r²SCAN+U gives CaVO3 (C2/c) a field gradient Vzz (Ca) of -1.93 ×10²¹ V/m², a field gradient's asymmetry (Ca) of 0.79, a quadrupole coupling size (Ca) of 1.90 MHz, a highest NQR line (Ca) of 0.381 MHz, a field gradient Vzz (V) of 3.32 ×10²¹ V/m² and a field gradient's asymmetry (V) of 0.53.
r2SCAN predicts that LaPtZn2Al (Imm2) has a field gradient Vzz (La) of 10.4 ×10²¹ V/m², a field gradient's asymmetry (La) of 0.18, a quadrupole coupling size (La) of 51.7 MHz, a highest NQR line (La) of 11.0 MHz, a field gradient Vzz (Al) of 1.55 ×10²¹ V/m² and a field gradient's asymmetry (Al) of 0.83.
r2SCAN gives Al2 Au1 Ru1 (Cmmm) a field gradient Vzz (Ru) of -4.09 ×10²¹ V/m², a field gradient's asymmetry (Ru) of 0.82, a quadrupole coupling size (Ru) of 45.4 MHz, a highest NQR line (Ru) of 12.4 MHz, a field gradient Vzz (Al) of -1.99 ×10²¹ V/m² and a field gradient's asymmetry (Al) of 0.75.
r2SCAN gives MnPd9Te2 (P4/mmm) a field gradient Vzz (Mn) of 0.86 ×10²¹ V/m², a field gradient's asymmetry (Mn) of 0.00, a quadrupole coupling size (Mn) of 6.85 MHz, a highest NQR line (Mn) of 2.05 MHz, a field gradient Vzz (Te) of 6.36 ×10²¹ V/m² and a field gradient's asymmetry (Te) of 0.00.
r²SCAN+U predicts that Co1 F4 Zn1 (C2/c) has a field gradient Vzz (Zn) of -3.50 ×10²¹ V/m², a field gradient's asymmetry (Zn) of 0.49, a quadrupole coupling size (Zn) of 10.3 MHz, a highest NQR line (Zn) of 2.97 MHz, a field gradient Vzz (Co) of 6.43 ×10²¹ V/m² and a field gradient's asymmetry (Co) of 0.42.
r²SCAN+rVV10 gives Bi2 Ge3 Te6 (R$\bar{3}$m) a field gradient Vzz (Bi) of 3.30 ×10²¹ V/m², a field gradient's asymmetry (Bi) of 0.00, a quadrupole coupling size (Bi) of 33.7 MHz and a highest NQR line (Bi) of 5.62 MHz.
r2SCAN predicts that BiPaO4 (I41/amd) has a field gradient Vzz (Bi) of -0.33 ×10²¹ V/m², a field gradient's asymmetry (Bi) of 0.00, a quadrupole coupling size (Bi) of 3.33 MHz, a highest NQR line (Bi) of 0.555 MHz, a field gradient Vzz (Pa) of -4.16 ×10²¹ V/m² and a field gradient's asymmetry (Pa) of 0.00.
r2SCAN gives Au1 Bi1 C2 Zr4 (P$\bar{6}$m2) a field gradient Vzz (Bi) of -59.7 ×10²¹ V/m², a field gradient's asymmetry (Bi) of 0.00, a quadrupole coupling size (Bi) of 609 MHz and a highest NQR line (Bi) of 102 MHz.
r2SCAN predicts that Cu1 Ge2 Mg2 Pd1 (Ibam) has a field gradient Vzz (Mg) of -1.05 ×10²¹ V/m², a field gradient's asymmetry (Mg) of 0.09, a quadrupole coupling size (Mg) of 5.07 MHz, a highest NQR line (Mg) of 1.52 MHz, a field gradient Vzz (Pd) of -2.52 ×10²¹ V/m² and a field gradient's asymmetry (Pd) of 0.24.
r2SCAN predicts that Ag2 Au2 Ge1 (C2/m) has a field gradient Vzz (Ge) of -3.67 ×10²¹ V/m², a field gradient's asymmetry (Ge) of 0.17, a quadrupole coupling size (Ge) of 17.4 MHz and a highest NQR line (Ge) of 2.90 MHz.